Q: What does DFT (r2SCAN) give for YIrPtGe2 in P4/nmm (remark: elastically unstable)?
A: The C11 is 202 GPa, the C12 is 110 GPa, the C13 is 149 GPa, the C33 is 229 GPa, the C44 is 41.6 GPa and the C66 is -10.1 GPa.

Task: estimate the DFT (r2SCAN) result for La5Y2In4 in P2/m.
Answer: C11 80.9 GPa, C12 22.4 GPa, C13 27.6 GPa, C22 73.0 GPa, C23 30.3 GPa and C33 84.3 GPa

Task: estimate the r2SCAN+rVV10 result for C13H7Cl3O2 in P-1.
Answer: C45 -0.1 GPa, C46 -1.5 GPa and C56 2.9 GPa

Q: What does DFT (r2SCAN) give for Y5Ru2O12 in C2/m?
A: The C44 is 61.2 GPa, the C55 is 79.4 GPa, the C66 is 64.7 GPa, the C15 is 9.5 GPa, the C25 is 0.6 GPa and the C35 is -10.5 GPa.

Q: What does DFT (r2SCAN) give for Nb2VC2 in C2/m?
A: The C46 is -11.3 GPa.

Q: What does r2SCAN+rVV10 give for RbTb2Ag3Te5 in Cmcm?
A: The C44 is 19.8 GPa, the C55 is 19.6 GPa and the C66 is 17.1 GPa.

Task: estimate the r2SCAN+rVV10 result for Se2S in P1.
Answer: C44 4.5 GPa, C55 7.6 GPa, C66 5.2 GPa, C14 1.1 GPa, C15 -1.4 GPa and C16 0.5 GPa

Q: What does DFT (r2SCAN) give for FeRu2Ir9 in P4/mmm?
A: The C11 is 577 GPa, the C12 is 240 GPa, the C13 is 228 GPa, the C33 is 562 GPa, the C44 is 258 GPa and the C66 is 265 GPa.

Q: What does DFT (r2SCAN) give for LuVO4 in Cmcm?
A: The C44 is 49.2 GPa, the C55 is 61.0 GPa and the C66 is 26.5 GPa.

Q: What does DFT (r2SCAN) give for Y3HfAl8 in R3m?
A: The C11 is 195 GPa, the C12 is 41.9 GPa, the C13 is 47.0 GPa, the C33 is 187 GPa, the C44 is 82.4 GPa and the C14 is 6.9 GPa.

Task: estimate the r2SCAN+rVV10 result for Ba2CaIr in Immm.
Answer: C44 7.3 GPa, C55 8.2 GPa and C66 13.5 GPa

Task: estimate the DFT (r2SCAN) result for Ti3W in P2_1/m.
Answer: C44 46.7 GPa, C55 51.7 GPa, C66 58.8 GPa, C15 6.0 GPa, C25 -14.6 GPa and C35 11.7 GPa